## IrIn2O6 in Pnnm, no. 58
DFT (r2SCAN) results
average volume per atom: 13 Å³ per atom

## Li4PbPtO6 in C2, no. 5
DFT (r2SCAN) results
Vzz(Pb): 12.1 ×10²¹ V/m²
EFG asymmetry parameter η at the Pb site: 0.30

## low quartz (SiO2), Mg substitutional on Si paired with a Ga substitutional on Si
hybrid DFT (HSE06) results
remark: shallow levels aren't counted
max. stable charge state: 0 e

## Ti2FeCo2IrAl2 in P-4m2, no. 115
DFT (r2SCAN) results
Ti atomic magnetic moment μ(Ti): -0.14 μB
Fe atomic magnetic moment μ(Fe): 1.02 μB
Ir atomic magnetic moment μ(Ir): -0.09 μB

## Rb2S3 in Cmc21
r2SCAN+rVV10 results
single-crystal elastic constant C44: 9.0 GPa
single-crystal elastic constant C55: 12.8 GPa
single-crystal elastic constant C66: 13.9 GPa

## NdMoO4Br in P-1, no. 2, O vacancy, site 2i at 0.18 0.51 0.46
r2SCAN with HSE06 band edges results
remark: 4f levels left out
trap level Et − Ev (2+/+): 1.47 eV
trap level Et − Ev (+/0): 2.46 eV
trap level Et − Ev (0/−): 2.85 eV
trap depth Ec − Et (0/−): 0.22 eV

## Ca2RhBi2 in C2/m, no. 12
r2SCAN+rVV10 results
density of states at the Fermi level with spin-orbit coupling: 0.59 per eV per atom

## SrNi2AsP in I4mm, no. 107
DFT (r2SCAN) results
Ni quadrupolar coupling constant CQ (absolute value): 5.90 MHz
max. NQR freq. (Ni): 2.96 MHz
Vzz(As): 5.41 ×10²¹ V/m²
EFG asymmetry parameter η at the As site: 0.00
As quadrupolar coupling constant CQ (absolute value): 40.7 MHz
max. NQR freq. (As): 20.4 MHz

## SrZn2Sb2(10-11) surface in P-3m1, no. 164
r2SCAN+rVV10 results
surface formation energy: 0.5 J/m^2

## Ta2MnRh in P4/mmm, no. 123
DFT (r2SCAN) results
formation energy per atom: -0.2 eV per atom

## Ba5MgIn4 in P4/mmm, no. 123
DFT (r2SCAN) results
hyperbolic spectral bandwidth Δ(ħω): 0.00 eV
mean imaginary part of the interband dielectric function from 800 to 2500 nm: 27

## amorphous Hf33.33O66.67, P substitutional on O, mean over sites
hybrid DFT (HSE06) results
remark: this method missed its lab check; a learned potential made the glass; only 3 of 6 sites gave a value
vertical charge transition level above the VBM, charge +1 to 0: 4.95 eV
vertical charge transition level below the CBM, charge +1 to 0: 0.69 eV

## CrMg6 in Fm-3m, no. 225
hybrid DFT (HSE06) results
remark: not the ground state
net magnetic moment μ: 0.6 μB per atom

## La2BiInO7 in Imma, no. 74
r2SCAN+SOC results
Seebeck coefficient S (undoped, DOS scattering, 900 K): -769 uV/K

## rutile SnO2, Al substitutional on Sn paired with an Al substitutional on Sn
DFT (r2SCAN) results
pair binding energy (> 0 is attractive) for Al_Sn^0 + Al_Sn^0 → (Al_Sn-Al_Sn)^0: -0.08 eV
pair binding energy (> 0 is attractive) for Al_Sn^- + Al_Sn^0 → (Al_Sn-Al_Sn)^-: 0.10 eV
pair binding energy (> 0 is attractive) for Al_Sn^- + Al_Sn^- → (Al_Sn-Al_Sn)^2-: -0.45 eV

## V8GaC4 in C2/m, no. 12
DFT (r2SCAN) results
color coordinate L*: 78
CIE a*: 1
CIELAB yellow-blue coordinate b*: 0.00
chroma C*: 1